## CsAu5Si2P8 in Pm
DFT-r2SCAN results
ρ: 6.35 g/cc
energy above the convex hull of competing phases: 29 meV atom⁻¹
cohesive energy: 3.65 eV atom⁻¹

## Ti2MoSi6 in C222
DFT-PBE results
unit-cell parameter a: 4.706 Å
unit-cell parameter b: 8.178 Å
unit cell dimension c: 6.531 Å
ρ: 4.759 g/cc
average nearest-neighbour interatomic distance: 2.554 Å
minimum interatomic distance: 2.543 Å